DFT results

[r²SCAN] Cl3 Li1 Mn1 (P-1): mean atomic volume = 20.6 Å³/atom
[r2SCAN+rVV10] LiNiRuF6 (P312): mass density = 4.94 g/cm^3, ΔE vs. competing phases = 26 meV per atom, E_coh = 4.37 eV per atom
[r²SCAN] EuAu2 (Imma): maximum local magnetic moment = 6.83 μ_B, saturation magnetization = 1.16 T, spin polarization ratio at the Fermi energy (absolute value) = 38 %, magnetic energy difference ΔE = E_other − EFM (lowest-energy other order) = 8 meV per magnetic atom
[PBE+U] Mo1 Ni2 O8 W1 (C2/m): mean atomic volume = 12.8 Å³/atom